First-principles data

* SrPtPb$_3$ (space group I4mm): DFT-r2SCAN cell volume per atom 29.3 A^3/atom